Computed values

r2SCAN run on MgCd (space group R-3m) finished: unit-cell volume (hexagonal axes) = 130.0 Å³, number of formula units Z = 3
PET-MAD-S 1.6+D3(BJ) (machine-learned potential) run on K5CuS3 (space group P-62m) finished: unit-cell volume = 276.5 Å³, number of atoms in the cell = 9
SCAN run on Zr2Ag (space group I4/mmm) finished: unit-cell volume (Z = 2) = 127.0 Å³
r2SCAN+U run on K2Fe4O7 (space group P-31m) finished: unit-cell volume = 161.3 Å³, number of formula units Z = 1